Computed values

According to r2SCAN, FeAl$_{6}$ (space group Cmcm) has a SC gap of 0.13 meV, a London penetration length of 73 nm, a coherence length of 470 nm, an electronic specific heat coefficient γ including electron-phonon enhancement of 8.4 mJ/(K² mol of formula units), a total density of states at E$_{F}$ (spin up + spin down) of 0.35 per eV per atom and a plasma frequency ω$_{p}$ of 3.3 eV.